Q: What does r²SCAN give for Ca2ZrS4 (Cmmm, no. 65)?
A: The unit-cell volume is 350.6 Å³ and the number of formula units Z is 2.